At the r2SCAN + spin-orbit coupling level, silver telluride (#19) (remark: The undoped crystal's own electrons and holes change the coefficient by 10 μV/K or more up to 10²⁰ per cm³ at 300 K, up to 10²⁰ at 600 K and up to 10²⁰ at 900 K, and the second set's often at heavier doping and lower temperature too. Those values, of which some even have their sign reversed, hang on the overlap, and on giving electrons and holes the same relaxation time. r2SCAN can close a real gap. HSE06 gives these bands no gap) shows a thermopower of the undoped material at 300 K assuming DOS-proportional scattering of -37 uV/K, a thermopower of the undoped material at 600 K assuming DOS-proportional scattering of -55 uV/K and a thermopower of the undoped material at 900 K assuming DOS-proportional scattering of -57 uV/K.
At the HSE06 + spin-orbit coupling level, tungsten sulfoselenide (#187) shows a thermopower of the undoped material at 600 K assuming DOS-proportional scattering of -118 uV/K and a thermopower of the undoped material at 900 K assuming DOS-proportional scattering of -138 uV/K.
According to HSE06, Rh3DyC (#221) has a thermopower of the undoped material at 300 K assuming DOS-proportional scattering of 8 uV/K, a thermopower of the undoped material at 600 K assuming DOS-proportional scattering of 14 uV/K and a thermopower of the undoped material at 900 K assuming DOS-proportional scattering of 13 uV/K.
According to r2SCAN + spin-orbit coupling, HgCd5O6 (C2/m) (remark: The undoped crystal's own electrons and holes change the coefficient by 10 μV/K or more up to 10²¹ per cm³ at 300 K, up to 10²¹ at 600 K and up to 10²¹ at 900 K, and the second set's often at heavier doping and lower temperature too. Those values hang on the overlap, and on giving electrons and holes the same relaxation time. r2SCAN can close a real gap) has a thermopower of the undoped material at 300 K assuming DOS-proportional scattering of -115 uV/K, a thermopower of the undoped material at 600 K assuming DOS-proportional scattering of -58 uV/K and a thermopower of the undoped material at 900 K assuming DOS-proportional scattering of -40 uV/K.
At the HSE06 + spin-orbit coupling level, wurtzite-stannite CZTS shows a thermopower of the undoped material at 900 K assuming DOS-proportional scattering of -682 uV/K.
According to r2SCAN + spin-orbit coupling, Ba3TeS2 (#164) has a thermopower of the undoped material at 900 K assuming DOS-proportional scattering of -660 uV/K.
According to r2SCAN + spin-orbit coupling, ZrCu2SeS2 (#12) (remark: The undoped crystal's own electrons and holes change the coefficient by 10 μV/K or more up to 10¹⁸ per cm³ at 600 K and up to 10¹⁹ at 900 K, and the second set's often at heavier doping and lower temperature too. Those values hang on the gap, and on giving electrons and holes the same relaxation time. r2SCAN usually makes a gap too narrow. HSE06 gives these bands a gap of 1.23 eV) has a thermopower of the undoped material at 900 K assuming DOS-proportional scattering of -95 uV/K.
At the r2SCAN + spin-orbit coupling level, Sn2Se3S (#2) (remark: The undoped crystal's own electrons and holes change the coefficient by 10 μV/K or more up to 10¹⁸ per cm³ at 600 K and up to 10¹⁹ at 900 K, and the second set's often at heavier doping and lower temperature too. Those values, of which some even have their sign reversed, hang on the gap, and on giving electrons and holes the same relaxation time. r2SCAN usually makes a gap too narrow. HSE06 gives these bands a gap of 1.06 eV) shows a thermopower of the undoped material at 600 K assuming DOS-proportional scattering of -615 uV/K and a thermopower of the undoped material at 900 K assuming DOS-proportional scattering of -426 uV/K.
According to r2SCAN + spin-orbit coupling, wurtzite-stannite Cu2CdGeS4 (Pmn21) (remark: The undoped crystal's own electrons and holes change the coefficient by 10 μV/K or more up to 10¹⁹ per cm³ at 900 K, and the second set's often at heavier doping and lower temperature too. Those values hang on the gap, and on giving electrons and holes the same relaxation time. r2SCAN usually makes a gap too narrow. HSE06 gives these bands a gap of 1.67 eV) has a thermopower of the undoped material at 600 K assuming DOS-proportional scattering of -666 uV/K and a thermopower of the undoped material at 900 K assuming DOS-proportional scattering of -434 uV/K.
According to r2SCAN + spin-orbit coupling, In2TeSe2 (#109) has a thermopower of the undoped material at 900 K assuming DOS-proportional scattering of -920 uV/K.
According to HSE06 + spin-orbit coupling, kesterite copper zinc germanium selenide has a thermopower of the undoped material at 600 K assuming DOS-proportional scattering of -823 uV/K and a thermopower of the undoped material at 900 K assuming DOS-proportional scattering of -542 uV/K.
At the r2SCAN + spin-orbit coupling level, SrSnTe2 (P4/mmm) (remark: The undoped crystal's own electrons and holes change the coefficient by 10 μV/K or more up to 10¹⁸ per cm³ at 600 K and up to 10¹⁹ at 900 K, and the second set's often at heavier doping and lower temperature too. Those values hang on the gap, and on giving electrons and holes the same relaxation time. r2SCAN usually makes a gap too narrow. HSE06 gives these bands a gap of 0.50 eV) shows a thermopower of the undoped material at 300 K assuming DOS-proportional scattering of 210 uV/K, a thermopower of the undoped material at 600 K assuming DOS-proportional scattering of 140 uV/K and a thermopower of the undoped material at 900 K assuming DOS-proportional scattering of 89 uV/K.